DFT (r2SCAN) predicts that Ag5F2 in C2/m has a plasma frequency of 4.56 eV, an rms Fermi velocity ⟨v_F²⟩^(1/2) of 8.80 ×10⁵ m/s, a λ × ρ_0 of 21.9 ×10⁻¹⁶ Ω m², a lowest Drude plasma frequency of 2.38 eV, a max. plasma freq. of 6.34 eV and a resistivity × MFP along the best axis of 11.8 ×10⁻¹⁶ Ω m². In experiments on As4S4 (realgar, P21/c), the density is 3.48 g/cm³ (specific gravity). r2SCAN+rVV10 gives As₄S₄ in I-42m a calculated density of 3.39 g/cm³, an energy above the convex hull of competing phases of 29 meV/atom and an energy of cohesion of 3.20 eV atom⁻¹. r2SCAN and r2SCAN+rVV10 gives ThTe₃ in P2₁/m a frequency of the highest polar LO mode of 190 cm^-1. r2SCAN+U shifted to the HSE06 gap predicts that Rb3MoF7 in Cm has a long-wavelength limit of the optical refractive index n_∞ of 1.52, an electronic contribution to the dielectric constant of 2.30, a n at 589 nm of 1.53, a long-wavelength refractive-index anisotropy of 0.031, a birefringence Δn at 589 nm of 0.034 and an Abbe's number of 61. PBEsol on HSE06 bands + SOC gives p-type transport in sphalerite ZnTe a total DOS mass m_d* at T = 300 K of 0.71 m_e, an effective DOS N_eff (T = 300 K) of 1.5 ×10¹⁹ per cm³, a S (model, 1e18 cm⁻³, 300 K) of 420 μV K⁻¹, a highest model-predicted power factor (PF) at 300 K of 14 μW/(cm K²), an electronic contribution to the dielectric constant of 7.50 and a static relative permittivity of 10.0. DFT (r2SCAN) predicts that Bi₂NpO₆ in Pnnm has an energy above the hull (EAH) of 69 meV/atom, an energy of cohesion of 4.94 eV atom⁻¹, a calculated density of 8.18 g/cm³ and a formation energy with SOC of -1.969 eV atom⁻¹. DFT (LDA) gives the P_{O} defect in rhombohedral perovskite LaGaO₃ (dopant: P, 4.17%) a total spin moment per cell of 1 μ_B and a max. atomic spin moment m_s of 0.224 μ_B. hybrid DFT (HSE06) gives Sr₂SnSe₃ in Immm a calculated bandgap of 1.8 eV. DFT (r2SCAN) predicts that WPtNi (110) in I4mm (7.7-Å-thick slab) has a surface energy γ of 2.8 J/m^2. DFT (r2SCAN) predicts that CaS₂O₇ in P-1 has an E_f of -1.9 eV atom⁻¹. When TaN (NaCl type, Fm-3m) is measured, the band gap is 0 eV (a metal, no gap). r2SCAN+DMFT at 600 K, paramagnetic predicts that rock salt TaN (double counting: following, bands: r2scan, kelvin: 600) has a PM-state E_gap (DMFT) of 0.0 eV, a correlation-induced mass enhancement calculated with DMFT of 1.07 and an instantaneous local moment from dynamical mean-field theory of 1.547 μ_B. DFT (r2SCAN) predicts that Fe₂CoAl₄ in I4/mmm has an E_f of -0.2 eV atom⁻¹.